Task: estimate the r²SCAN+rVV10 result for Rb4K2SbAs (P-6m2).
Answer: density of states effective mass for electrons 0.16 m0, effective density of states in the conduction band at room temperature 1.6e+18 cm^-3, energy separation to the next conduction band 2.09 eV, mh* 3.0 m0, valence-band density-of-states effective mass 7.3 m0 and VB effective density of states at room temperature 5e+20 cm^-3

Q: What does DFT (r2SCAN) give for Ba3ZnNb2O9 (P-3m1)?
A: The density of states effective mass for electrons is 1.2 m0, the effective density of states in the conduction band at room temperature is 3.1e+19 cm^-3, the energy separation to the next conduction band is 0.11 eV, the mh* is 1.7 m0, the valence-band density-of-states effective mass is 4.7 m0 and the VB effective density of states at room temperature is 2.5e+20 cm^-3.

Task: estimate the r²SCAN+U result for Ba3NiSb2O9 (#186).
Answer: density of states effective mass for electrons 0.35 m0, effective density of states in the conduction band at room temperature 5.2e+18 cm^-3, E(next same-spin CB) − E(lowest CB) 0.31 eV, mh* 2.7 m0, valence-band density-of-states effective mass 5.5 m0 and VB effective density of states at room temperature 3.3e+20 cm^-3

Q: What does DFT (r2SCAN) give for Bi2PdAuO6 (#14)?
A: The density of states effective mass for electrons is 1.5 m0, the effective density of states in the conduction band at room temperature is 4.8e+19 cm^-3, the E(next same-spin CB) − E(lowest CB) is 0.06 eV, the mh* is 4.1 m0, the valence-band density-of-states effective mass is 6.9 m0 and the VB effective density of states at room temperature is 4.5e+20 cm^-3.

Task: estimate the DFT (r2SCAN) result for PaCmO4 (#166).
Answer: density of states effective mass for electrons 7.7 m0, effective density of states in the conduction band at room temperature 5.4e+20 cm^-3, E(next same-spin CB) − E(lowest CB) 0.00 eV, mh* 11 m0, valence-band density-of-states effective mass 12 m0 and VB effective density of states at room temperature 1e+21 cm^-3

Task: estimate the r²SCAN+rVV10 result for RaHAt (P4/nmm).
Answer: density of states effective mass for electrons 0.48 m0, effective density of states in the conduction band at room temperature 8.3e+18 cm^-3, energy separation to the next conduction band 0.33 eV, mh* 0.70 m0, valence-band density-of-states effective mass 0.70 m0 and VB effective density of states at room temperature 1.5e+19 cm^-3

Q: What does DFT (r2SCAN) give for CsTl(HF2)2 (#97)?
A: The density of states effective mass for electrons is 3.7 m0, the effective density of states in the conduction band at room temperature is 1.8e+20 cm^-3, the energy separation to the next conduction band is 0.59 eV, the mh* is 1.4 m0, the valence-band density-of-states effective mass is 1.5 m0 and the VB effective density of states at room temperature is 4.4e+19 cm^-3.

Q: What does r²SCAN+rVV10 give for CsGdMnTe3 (#63)?
A: The density of states effective mass for electrons is 4.8 m0, the effective density of states in the conduction band at room temperature is 2.6e+20 cm^-3, the E(next same-spin CB) − E(lowest CB) is 0.01 eV, the mh* is 1.1 m0, the valence-band density-of-states effective mass is 1.5 m0 and the VB effective density of states at room temperature is 4.5e+19 cm^-3.

Q: What does DFT (r2SCAN) give for CsK4ReO6 (#12)?
A: The density of states effective mass for electrons is 2.3 m0, the effective density of states in the conduction band at room temperature is 8.9e+19 cm^-3, the energy separation to the next conduction band is 0.26 eV, the mh* is 5.4 m0, the valence-band density-of-states effective mass is 14 m0 and the VB effective density of states at room temperature is 1.4e+21 cm^-3.

Q: What does DFT (r2SCAN) give for Tl2Cu2NpS4 (C2/m)?
A: The density of states effective mass for electrons is 3.3 m0, the effective density of states in the conduction band at room temperature is 1.5e+20 cm^-3, the E(next same-spin CB) − E(lowest CB) is 0.01 eV, the energy of the opposite-spin conduction band minimum above the CBM is 0.78 eV, the mh* is 1.2 m0 and the valence-band density-of-states effective mass is 1.4 m0.

Task: estimate the r²SCAN+U result for KMnF3 (I4/mcm).
Answer: density of states effective mass for electrons 0.52 m0, effective density of states in the conduction band at room temperature 9.5e+18 cm^-3, E(next same-spin CB) − E(lowest CB) 1.51 eV, mh* 11 m0, valence-band density-of-states effective mass 28 m0 and VB effective density of states at room temperature 3.7e+21 cm^-3

Q: What does r²SCAN+rVV10 give for SrSbS2I (#11)?
A: The density of states effective mass for electrons is 1.3 m0, the effective density of states in the conduction band at room temperature is 3.5e+19 cm^-3, the energy separation to the next conduction band is 0.82 eV, the mh* is 0.92 m0, the valence-band density-of-states effective mass is 1.4 m0 and the VB effective density of states at room temperature is 4.1e+19 cm^-3.

Task: estimate the r²SCAN+U result for Ca2TiVO6 (#12).
Answer: density of states effective mass for electrons 1.9 m0, effective density of states in the conduction band at room temperature 6.5e+19 cm^-3, E(next same-spin CB) − E(lowest CB) 0.12 eV, mh* 7.0 m0, valence-band density-of-states effective mass 17 m0 and VB effective density of states at room temperature 1.7e+21 cm^-3

Task: estimate the DFT (r2SCAN) result for HfAuAl (F-43m).
Answer: density of states effective mass for electrons 1.1 m0, effective density of states in the conduction band at room temperature 2.7e+19 cm^-3, energy separation to the next conduction band 1.04 eV, mh* 1.2 m0, valence-band density-of-states effective mass 6.4 m0 and VB effective density of states at room temperature 4.1e+20 cm^-3

Q: What does r²SCAN+rVV10 give for Rb3LiU3S8 (#166)?
A: The density of states effective mass for electrons is 6.4 m0, the effective density of states in the conduction band at room temperature is 4.1e+20 cm^-3, the E(next same-spin CB) − E(lowest CB) is 0.02 eV, the energy of the opposite-spin conduction band minimum above the CBM is 0.91 eV, the mh* is 8.6 m0 and the valence-band density-of-states effective mass is 8.1 m0.

Q: What does r²SCAN+rVV10 give for C20H20CuN10O8 (#2)?
A: The density of states effective mass for electrons is 15 m0, the effective density of states in the conduction band at room temperature is 1.5e+21 cm^-3, the E(next same-spin CB) − E(lowest CB) is 1.72 eV, the energy of the opposite-spin conduction band minimum above the CBM is 1.73 eV, the mh* is 20 m0 and the valence-band density-of-states effective mass is 11 m0.

Q: What does r²SCAN+rVV10 give for CsPuCl5 (#15)?
A: The density of states effective mass for electrons is 15 m0, the effective density of states in the conduction band at room temperature is 1.4e+21 cm^-3, the E(next same-spin CB) − E(lowest CB) is 0.00 eV, the energy of the opposite-spin conduction band minimum above the CBM is 1.00 eV, the mh* is 3.6 m0 and the valence-band density-of-states effective mass is 2.7 m0.

Task: estimate the r²SCAN+rVV10 result for C4H6O3S2 (P21/c).
Answer: density of states effective mass for electrons 14 m0, effective density of states in the conduction band at room temperature 1.3e+21 cm^-3, energy separation to the next conduction band 0.00 eV, mh* 6.1 m0, valence-band density-of-states effective mass 5.3 m0 and VB effective density of states at room temperature 3.1e+20 cm^-3

Task: estimate the DFT (r2SCAN) result for Na3AlAs2 (#72).
Answer: density of states effective mass for electrons 0.18 m0, effective density of states in the conduction band at room temperature 2e+18 cm^-3, energy separation to the next conduction band 0.34 eV, mh* 1.3 m0, valence-band density-of-states effective mass 4.2 m0 and VB effective density of states at room temperature 2.2e+20 cm^-3

Task: estimate the DFT (r2SCAN) result for TlHSeO4 (#11).
Answer: density of states effective mass for electrons 0.74 m0, effective density of states in the conduction band at room temperature 1.6e+19 cm^-3, energy separation to the next conduction band 0.00 eV, mh* 2.1 m0, valence-band density-of-states effective mass 6.4 m0 and VB effective density of states at room temperature 4e+20 cm^-3

Q: What does DFT (r2SCAN) give for Cu2In2Hf3Se8 (#12)?
A: The density of states effective mass for electrons is 0.92 m0, the effective density of states in the conduction band at room temperature is 2.2e+19 cm^-3, the energy separation to the next conduction band is 0.10 eV, the mh* is 0.69 m0, the valence-band density-of-states effective mass is 1.8 m0 and the VB effective density of states at room temperature is 6.2e+19 cm^-3.

Task: estimate the DFT (r2SCAN) result for BaTiTeO6 (#163).
Answer: density of states effective mass for electrons 3.0 m0, effective density of states in the conduction band at room temperature 1.3e+20 cm^-3, energy separation to the next conduction band 0.00 eV, mh* 3.4 m0, valence-band density-of-states effective mass 5.3 m0 and VB effective density of states at room temperature 3e+20 cm^-3

Task: estimate the DFT (r2SCAN) result for CaCuP2O7 (#2).
Answer: density of states effective mass for electrons 28 m0, effective density of states in the conduction band at room temperature 3.6e+21 cm^-3, E(next same-spin CB) − E(lowest CB) 0.00 eV, mh* 27 m0, valence-band density-of-states effective mass 15 m0 and VB effective density of states at room temperature 1.5e+21 cm^-3

Task: estimate the r²SCAN+U result for CoP4O11 (#14).
Answer: density of states effective mass for electrons 13 m0, effective density of states in the conduction band at room temperature 1.1e+21 cm^-3, E(next same-spin CB) − E(lowest CB) 0.00 eV, energy of the opposite-spin conduction band minimum above the CBM 0.75 eV, mh* 9.4 m0 and valence-band density-of-states effective mass 8.9 m0

Q: What does DFT (r2SCAN) give for CdGaPS (#160)?
A: The density of states effective mass for electrons is 0.13 m0, the effective density of states in the conduction band at room temperature is 1.2e+18 cm^-3, the energy separation to the next conduction band is 0.88 eV, the mh* is 0.48 m0, the valence-band density-of-states effective mass is 1.2 m0 and the VB effective density of states at room temperature is 3.1e+19 cm^-3.

Q: What does DFT (r2SCAN) give for Na2InO2F (#59)?
A: The density of states effective mass for electrons is 0.47 m0, the effective density of states in the conduction band at room temperature is 8e+18 cm^-3, the energy separation to the next conduction band is 2.30 eV, the mh* is 1.4 m0, the valence-band density-of-states effective mass is 4.9 m0 and the VB effective density of states at room temperature is 2.8e+20 cm^-3.

Task: estimate the r²SCAN+U result for MgGaTiO4 (#91).
Answer: density of states effective mass for electrons 5.2 m0, effective density of states in the conduction band at room temperature 3e+20 cm^-3, E(next same-spin CB) − E(lowest CB) 0.01 eV, mh* 5.2 m0, valence-band density-of-states effective mass 9.6 m0 and VB effective density of states at room temperature 7.4e+20 cm^-3

Q: What does r²SCAN+rVV10 give for CuInBr4 (#112)?
A: The density of states effective mass for electrons is 0.37 m0, the effective density of states in the conduction band at room temperature is 5.7e+18 cm^-3, the energy separation to the next conduction band is 0.67 eV, the mh* is 6.2 m0, the valence-band density-of-states effective mass is 10 m0 and the VB effective density of states at room temperature is 7.9e+20 cm^-3.

Task: estimate the DFT (r2SCAN) result for RuOF (P42/m).
Answer: density of states effective mass for electrons 8.4 m0, effective density of states in the conduction band at room temperature 6.1e+20 cm^-3, E(next same-spin CB) − E(lowest CB) 0.00 eV, mh* 4.5 m0, valence-band density-of-states effective mass 9.1 m0 and VB effective density of states at room temperature 6.9e+20 cm^-3

Task: estimate the r²SCAN+rVV10 result for KGdSiTe4 (P21).
Answer: density of states effective mass for electrons 1.3 m0, effective density of states in the conduction band at room temperature 3.7e+19 cm^-3, E(next same-spin CB) − E(lowest CB) 0.27 eV, energy of the opposite-spin conduction band minimum above the CBM 0.19 eV, mh* 1.1 m0 and valence-band density-of-states effective mass 1.9 m0